First-principles data

When P4/mbm YB4(100) on Cmcm CaAg(010) is calculated with r2SCAN+rVV10, the work of separation is 2.00 J/m², the shortest distance across is 2.26 Å and the contact potential is 1.04 eV.

When As2PdTi2 (P63/mmc) is calculated with r2SCAN, the absorption of a small sphere in water (400 to 700 nm) is 16 μm²/μm³ and the absorption of a small sphere in water (700 to 1350 nm) is 5.8 μm²/μm³.

We ran r2SCAN on GaNbO4 (Pnc2) (remark: signs depend on the cell's orientation) and found that its piezoelectric strain coefficient (d15) is -27.9 pC/N, its piezoelectric strain coefficient (d24) is 28.1 pC/N, its piezoelectric strain coefficient (d31) is 0.3 pC/N, its piezoelectric strain coefficient (d32) is 1.9 pC/N and its piezoelectric strain coefficient (d33) is -2.0 pC/N.

When RbNaTlF3 (P21/m) is calculated with r2SCAN + spin-orbit coupling, the valence spin splitting is 0.00 meV, the valence spin splitting coefficient α is 0.00 eV Å, the conduction spin splitting is 0.00 meV and the conduction spin splitting coefficient α is 0.00 eV Å.

We ran r2SCAN+rVV10 on MgCdSe2 (I-42d) and found that its bulk over shear modulus is 3.32, its longitudinal sound speed is 4.03 km/s, its transverse sound speed is 1.87 km/s, its mean sound speed is 2.10 km/s, its Debye temperature is 208 K and its minimum lattice thermal conductivity is 0.48 W/(m K).

When F6KLi2Mo (C2) is calculated with r2SCAN+U, the nearest neighbours (Li–F) is 1.79 Å, the nearest neighbours (Mo–F) is 2.06 Å and the nearest neighbours (K–F) is 2.65 Å.

When a substitutional Se impurity at the P site (Se_P) in AgP15 (P-1) (2i site at (0.37, 0.55, 0.63)) is calculated with r2SCAN+rVV10 with HSE06 band edges, the zero phonon line (hole capture at charge 0) is 1.11 eV, the relaxation energy (hole capture at charge 0) is 0.49 eV, the mean phonon energy (hole capture at charge 0) is 17 meV, the lower bound on the Huang Rhys factor (hole capture at charge 0) is 28.6, the classical barrier to nonradiative capture (hole capture at charge 0) is 0.19 eV and the emission peak if radiative (hole capture at charge 0) is 0.62 eV.

We ran OFR2 on Cu4Ti3 (I4/mmm) and found that its calculated band gap is 0.00 eV.

We ran HSE06 on CMn4P (I422) (remark: doubtful: it relaxed to a cell whose proportions differ from the given one's by over 8%) and found that its lowest optical phonon at the zone centre (negative if imaginary) is -374.0 cm⁻¹.

We ran r2SCAN with HSE06 band edges on VCoSi on a Si(111) substrate (remark: this method failed its lab check) and found that its electron barrier is 0.61 eV and its hole barrier is 0.51 eV.

When LaAg2Bi2 (Cmcm) is calculated with r2SCAN+rVV10 (remark: metallic, and in good metals electrons carry most of the heat), the bulk over shear modulus is 2.17, the longitudinal sound speed is 3.25 km/s, the transverse sound speed is 1.74 km/s, the mean sound speed is 1.94 km/s, the Debye temperature is 196 K and the minimum lattice thermal conductivity is 0.43 W/(m K).

When BaZrN2 (P4/nmm) is calculated with PBEsol, the electron effective mass is 0.26 electron masses.